Compound  Symmetry  Functional  Result
SrDy2O4  Pnma  r2SCAN  b-axis electron effective mass 0.54 m0; me* along c 0.82 m0; effective electron mass in the a direction 1.3 m0
CrCmO3  Pnma, orthorhombic  r2SCAN+U  b-axis electron effective mass 0.98 m0; me* along c 1.4 m0; effective electron mass in the a direction 1.4 m0
Be2MgRb2Se4  C2/m, monoclinic  r2SCAN  b-axis electron effective mass 0.34 m0; electron effective mass me* at 2° from a 0.43 m0; electron effective mass at 2° from c* 0.85 m0
UK2RbF6  R3, rhombohedral  r2SCAN+U  effective mass of electrons in the (001) plane 0.63 m0; me* along c 0.59 m0
KCoS2O8  C2/m, monoclinic  r2SCAN+U  effective electron mass in the a direction 3.0 m0; b-axis electron effective mass 6.0 m0
HgK2GeBr6  R3, rhombohedral  r2SCAN+rVV10  effective mass of electrons in the (001) plane 0.30 m0; me* along c 0.35 m0
TaTiMnO6  P4_2nm, tetragonal  r2SCAN+U  effective mass of electrons in the (001) plane 15 m0; me* along c 16 m0
Nb3O7F  Cm  r2SCAN  electron effective mass at 4° from c* 0.52 m0; electron effective mass me* at 4° from a 1.6 m0; b-axis electron effective mass 3.6 m0
C26H30N2NiO4P2S4  P-1  r2SCAN+rVV10  electron effective mass me* at 5° from a 27 m0
gallium tantalate (GaTaO4)  C2/m, monoclinic  r2SCAN  b-axis electron effective mass 0.74 m0; electron effective mass along a direction 25° from [101] 3.3 m0
Hg4SrF10  I4/m, tetragonal  r2SCAN  effective mass of electrons in the (001) plane 0.41 m0; me* along c 0.40 m0
TlKSO4  P2_1/m, monoclinic  r2SCAN  electron effective mass along a direction 17° from [101] 0.71 m0; electron effective mass along a direction 3° from [10−1] 1.0 m0; b-axis electron effective mass 1.9 m0
C12H12Eu2O16  P-1, triclinic  r2SCAN+rVV10  conduction-band effective mass at 6° to the b direction 48 m0
C2H9N5O7  P-1, triclinic  r2SCAN+rVV10  effective mass of electrons at an angle of 24° to the normal of the (100) plane 18 m0; electron effective mass along a direction 10° from [1−1−1] 36 m0
hafnium tetrafluoride (HfF4)  I4_1/amd, tetragonal  r2SCAN  effective mass of electrons in the (001) plane 9.3 m0; me* along c 12 m0
CuBa2TeO6  I4/mmm, tetragonal  r2SCAN  effective mass of electrons in the (001) plane 1.6 m0; me* along c 9.4 m0